DFT results

Task: estimate the r²SCAN+SOC result for Ru2VGe (P4/mmm).
Answer: magnetic anisotropy constant K -0.62 MJ/m³

Q: What does DFT (r2SCAN) give for AgZn4Ga3 (C2/m)?
A: The enthalpy of formation is 0.08 eV atom⁻¹.

Task: estimate the r²SCAN+rVV10 result for CaY2Te2Se2 (111) (P2/m) (terminated by Se over CaY2Te2, from the bulk band edges).
Answer: conduction band minimum below the vacuum level 3.87 eV

Task: estimate the DFT (r2SCAN) result for LaIrC2 (P41).
Answer: shear modulus 65 GPa and elastic modulus (E) 172 GPa

Task: estimate the DFT (r2SCAN) result for Ti2NiPtGa2 (P-6m2).
Answer: first-neighbor distance r(Ni–Ga) 2.47 angstrom, first-neighbor distance r(Pt–Ga) 2.47 angstrom and shortest Ti–Ti bond length 2.64 angstrom

Task: estimate the DFT (r2SCAN) result for Gd2W2O9 (P21/c).
Answer: enthalpy of formation -2.98 eV atom⁻¹
Measurements on Gd2W2O9 (P21/c) find a formation enthalpy of -3795 kJ/mol, or -3.026 eV/atom (298 K).

Task: estimate the r²SCAN+rVV10 with HSE06 band edges result for the ScAl3C3 (0001) (P63/mmc)/MgF2 (110) (P42/mnm) heterojunction.
Answer: valence-band edge of ScAl3C3 above that of MgF2 6.53 eV and conduction-band edge of ScAl3C3 above that of MgF2 -2.37 eV

Q: What does DFT (r2SCAN) give for Cu2UO2(AsO4)2 (C2/m)?
A: The density-of-states mass of conduction electrons is 9.7 m_e, the Nc at 300 K is 7.6e+20 cm⁻³, the energy distance to the next-lowest conduction band with the same spin orientation is 0.00 eV, the mh is 5.2 m_e, the hole density-of-states effective mass is 5.6 m_e and the valence band effective density of states Nv at 300 K is 3.3e+20 cm⁻³.

Task: estimate the hybrid DFT (HSE06) result for Sr4CdHgP2As2 (Pm).
Answer: computed direct band gap 0.682 eV and hole conductivity effective mass (directional harmonic mean) 0.150 m_e

Task: estimate the HSE06+SOC result for p-type transport in Ba2CdUO6 (Fm-3m).
Answer: 900 K Seebeck coefficient when doped to 1e+18 carriers per cubic centimeter 780 μV K⁻¹, 900 K Seebeck coefficient when doped to 1e+19 carriers per cubic centimeter 582 μV K⁻¹, 900 K Seebeck coefficient when doped to 1e+20 carriers per cubic centimeter 384 μV K⁻¹ and 900 K Seebeck coefficient when doped to 1e+21 carriers per cubic centimeter 191 μV K⁻¹

Task: estimate the DFT (r2SCAN) result for Ba2BiAlTe5 (Pnma).
Answer: net spin moment 0.00 μB/atom

Task: estimate the MACE-MPA-0 (machine-learned potential) result for LaPd2As2 (I4/mmm).
Answer: cell volume per atom 19.7 Å³/atom

Q: What does DFT (r2SCAN) give for Sr2Pt4GeSi3 (P-4m2)?
A: The plasma energy is 4.89 eV, the rms electron group velocity at EF is 6.49 ×10⁵ m/s, the ρ·λ is 13.7 ×10⁻¹⁶ Ω m², the lowest Drude plasma frequency is 2.81 eV, the ωp,max is 5.65 eV and the electrical resistivity times electron mean free path (ρ·λ) for transport along the best axis is 10.0 ×10⁻¹⁶ Ω m².

Task: estimate the DFT (LDA) result for Cr2NbMoN4 (P3m1).
Answer: electronic density of states near the Fermi level (within about 0.4 eV) 0.536 states/eV per atom

Task: estimate the DFT-PBEsol result for RbKH2S2O6 (P1) (-3% uniaxial deformation along [001]).
Answer: cell volume per atom 13.9 Å³/atom

Task: estimate the DFT (r2SCAN) result for Ba4CaMg3 (Pmmm).
Answer: ħω_p 2.6 eV, ⟨v_F²⟩^(1/2) 0.36 ×10⁶ m/s, spin-summed density of states at the Fermi energy 0.91 per eV per atom, dimensionless electron–phonon coupling (EPC) strength λ 0.41, transport e-ph coupling strength (λtr) 0.42 and λtr-weighted median phonon energy 7.1 meV

Q: What does DFT (r2SCAN) give for Ce2TcNi3Si4 (P-4m2)?
A: The net spin moment is 0.16 μB/atom.

Q: What does DFT (r2SCAN) give for LiCe(BH4)3Cl (I-43m)?
A: The magnetization is 0.058 T.

Task: estimate the rev-vdW-DF2 result for Sc4AsP2Te (Cmmm).
Answer: cell volume per atom 20.7 Å³/atom

Task: estimate the DFT (r2SCAN) result for TiPd5Cu2 (I4/mmm).
Answer: Vzz at the Ti nucleus -0.78 ×10²¹ V/m², Ti-site field-gradient asymmetry parameter 0.00, modulus of the titanium nuclear quadrupole coupling e²Qq/h 4.64 MHz, Ti NQR frequency ν_NQR (highest line) 0.994 MHz, Vzz at the Cu nucleus 0.19 ×10²¹ V/m² and Cu-site field-gradient asymmetry parameter 0.00

Q: What does PBEsol+D3 give for InGaS3 (Cmc21) (biaxially strained by +1.2% in the (010) plane)?
A: The hole conductivity effective mass (directional harmonic mean) is 0.777 m_e.

Q: What does r²SCAN+rVV10 with HSE06 band edges give for a TiN (100) (Fm-3m)/Y2Si2O7 (010) (C2/m) stack (remark: this method failed a lab check: a barrier's change between two metals on one substrate)?
A: The n-type SBH is 2.46 eV and the p-type SBH is 4.16 eV.

Task: estimate the DFT (r2SCAN) result for KTlTiF6 (P312).
Answer: mh* (ab plane) 1.6 m_e and c-axis hole effective mass 1.5 m_e

Q: What does DFT (r2SCAN) give for hexagonal FeInO3 (P63/mmc)?
A: The volumetric mass density is 6.19 g cm⁻³, the energy above the convex hull of competing phases is 13 meV per atom and the E_coh is 4.86 eV atom⁻¹.